Cu5As2O10 [P-1] was studied in r²SCAN (remark: doubtful), where its volume of the conventional unit cell (Z = 1) equals 196.1 Å³.
K2PbCoO4 [C2] was studied in r²SCAN, where its unit cell volume (Z = 2) equals 290.4 Å³.